| compound | space group | case | method | remark | result |
|---|---|---|---|---|---|
| tetragonal Fe5WSi4 (110) surface | P4/mmm | 3.8 Å slab | HSE06 | doubtful | electron work function 4.43 eV |
| Ti3MnFe4 | P4/mmm | - | r2SCAN | - | absorption cross section per unit volume of a small sphere in water from 400 to 700 nm 12 μm²/μm³; absorption cross section per unit volume of a small sphere in water from 700 to 1350 nm 5.8 μm²/μm³ |
| monoclinic Tl4O3 | P21/m | - | r2SCAN + SOC | The undoped crystal's own electrons and holes change the coefficient by 10 μV/K or more up to 10¹⁸ per cm³ at 900 K, and the second set's often at heavier doping and lower temperature too. Those values hang on the gap, and on giving electrons and holes the same relaxation time. r2SCAN usually makes a gap too narrow. HSE06 gives these bands a gap of 1.19 eV | S (undoped, 600 K) -440 μV/K; S (undoped, 900 K) -356 μV/K |
| cubic ReSSe | F-43m | - | HSE06 | - | V/N 18.7 Å³/atom |
| Ti0.75Ta2.25AlC2 | P63/mmc | chemically disordered alloy | r2SCAN | - | mixing enthalpy -20.8 meV atom⁻¹; interaction parameter Ω -0.222 eV per shared site; mass per unit volume 10.46 g/cc; (V − V_Vegard)/V_Vegard 0.0 % |
| monoclinic Cd2Ge2P3As | C2 | - | r2SCAN | - | formation enthalpy -0.16 eV atom⁻¹ |
| monoclinic Ba8Pt3Ag2 | C2/m | - | r2SCAN | - | number of interstitial electrons per formula unit 0.04 |
| tetragonal Sr6Al7O16F | I-42d | substitutional Li on the Sr site (Li(Sr)), Wyckoff 8d, x = 0.64, y = 0.25, z = 0.12 | HSE06 | further charges may be stable | (+/0) charge transition level above the VBM 0.83 eV; (+/0) charge transition level below the CBM 4.43 eV; (0/-) charge transition level above the VBM 1.30 eV; (0/-) charge transition level below the CBM 3.97 eV |
| GeSb2Se4 | R-3m | electrons | HSE06 + SOC | - | peak τ-scaled power factor σS²/τ at 300 K under the constraint abs(S) ≥ 100 μV K⁻¹ 1.9 ×10¹⁰ W/(m K² s) |
| huntite-type terbium aluminium borate | - | - | r2SCAN | - | no 1.782; refractive index for polarisation parallel to the c-axis 1.709 |
| monoclinic CaGe2F6 | C2/c | - | r2SCAN | - | modulus of rigidity (G) 4.6 GPa; Young's modulus (Y) 10.7 GPa; Poisson's coefficient ν 0.16; mass per unit volume 2.78 g/cc; modulus of hydrostatic compression 3.7 GPa; universal anisotropic index 14 |
| triclinic Cu6Ge5O14(SO4) | P1 | - | r2SCAN+U | - | modulus of rigidity (G) 16 GPa; Young's modulus (Y) 43 GPa |
| tetragonal Ba5Sb2O2 | P4/mmm | - | r2SCAN+rVV10 | without LO-TO splitting | maximum zone-center phonon frequency (no LO-TO splitting) 359 cm-1 |
| monoclinic HgN6 | C2 | using the ZnN6 cell parameters | PBEsol | - | min. optical phonon freq. at Γ (imag. as negative) -36.13 cm-1 |
| orthorhombic Zn2Sn | Imm2 | - | r2SCAN | - | V/N 19.5 Å³/atom |
| monoclinic WMo2Se3Te3 | Cm | 2D sheet, 2 layers thick | r2SCAN+rVV10 | - | computed smallest direct gap 1.225 eV |